{"formula": "orthorhombic TiWVN₃", "sg": "Imm2", "xc": "PET-OMat-S (machine-learned potential)", "unit cell volume (12 atoms) [Å³]": 115.7, "volume per atom [Å³]": 9.643}
{"formula": "orthorhombic W₂BeB", "sg": "Amm2", "xc": "r²SCAN", "unit cell volume (Z = 2) [Å³]": 86.32}
{"formula": "Li2BaZnAs2", "sg": "P21/c", "xc": "r2SCAN+rVV10", "unit cell volume (24 atoms) [Å³]": 503.0}
{"formula": "rhombohedral GaInO₃", "sg": "R32", "xc": "MACE-MPA-0+D3(BJ) (machine-learned potential)", "unit cell volume (hexagonal axes) [Å³]": 340.5, "number of formula units Z": 6, "volume per atom [Å³]": 11.35}
{"formula": "monoclinic TlCoRhO₄", "sg": "P2₁/m", "xc": "r²SCAN", "unit cell volume (14 atoms) [Å³]": 190.7}
{"formula": "monoclinic Ga₂Al₄InP₇", "sg": "Cm", "xc": "r²SCAN", "unit cell volume (Z = 2) [Å³]": 591.8}
{"formula": "tetragonal La₂AgCuSb₄", "sg": "P4̄m2", "xc": "PET-MAD-S 1.6 (machine-learned potential)", "unit cell volume [Å³]": 206.6, "number of formula units Z": 1, "volume per atom [Å³]": 25.82}
{"formula": "orthorhombic Hf₂NbZr₃GeSi₂", "sg": "Amm2", "xc": "HSE06", "unit cell volume [Å³]": 342.6, "number of atoms in the cell": 18, "volume per atom [Å³]": 19.03}
{"formula": "monoclinic La₂ScAlO₆", "sg": "C2/m", "xc": "SevenNet-0+D3(BJ) (machine-learned potential)", "unit cell volume [Å³]": 241.0, "number of atoms in the cell": 20, "volume per atom [Å³]": 12.05}
{"formula": "monoclinic Ge₃As₆S", "sg": "P2/m", "xc": "r2SCAN+rVV10", "unit cell volume [Å³]": 1012, "number of atoms in the cell": 40}
{"formula": "hexagonal CdTe", "sg": "P6₄22", "xc": "vdW-DF2", "unit cell volume (Z = 3) [Å³]": 213.7, "volume per atom [Å³]": 35.62}
{"formula": "3C-SiC", "sg": "F-43m", "xc": "GGA-PBE", "unit cell volume (8 atoms) [Å³]": 84.53}
{"formula": "trigonal Sc₂AlN₃", "sg": "P3̄m1", "xc": "SevenNet-0 (machine-learned potential)", "unit cell volume (6 atoms) [Å³]": 62.79, "volume per atom [Å³]": 10.46}
{"formula": "monoclinic InYTe₂", "sg": "Cm", "xc": "HSE06", "unit cell volume [Å³]": 276.6, "number of formula units Z": 2}
{"formula": "trigonal Cd₃Zn₃S₅Te", "sg": "P3m1", "xc": "GGA-PBEsol", "unit cell volume [Å³]": 279.0, "number of formula units Z": 1}
{"formula": "triclinic KAgReBr₅Cl", "sg": "P1", "xc": "r²SCAN", "unit cell volume (Z = 1) [Å³]": 290.5}
{"formula": "tetragonal Au₄Pd₄Ge", "sg": "I4/mmm", "xc": "OFR2", "unit cell volume [Å³]": 286.1, "number of formula units Z": 2}
{"formula": "orthorhombic Au₂O₃", "sg": "Fdd2", "xc": "r²SCAN", "unit cell volume (40 atoms) [Å³]": 531.2}
{"formula": "SrThP2", "sg": "R-3m", "xc": "r2SCAN+rVV10", "unit cell volume (hexagonal axes, 12 atoms) [Å³]": 329.5}
{"formula": "beta-GaN", "xc": "GGA-PBE", "unit cell volume (8 atoms) [Å³]": 94.15}
{"formula": "tetragonal PbGeZr₂O₆", "sg": "P4/mmm", "xc": "GGA-PBEsol", "unit cell volume (10 atoms) [Å³]": 139.3, "volume per atom [Å³]": 13.93}
{"formula": "monoclinic PuVO₅", "sg": "C2/c", "xc": "r2SCAN+U", "unit cell volume [Å³]": 446.6, "number of formula units Z": 4, "volume per atom [Å³]": 15.95}
{"formula": "orthorhombic KRb₃Cl₄F₄", "sg": "Amm2", "xc": "SevenNet-l3i5 (machine-learned potential)", "unit cell volume [Å³]": 614.9, "number of formula units Z": 2}
{"formula": "orthorhombic PtCu", "sg": "Pmmn", "xc": "EAM (force field)", "unit cell volume (4 atoms) [Å³]": 51.57}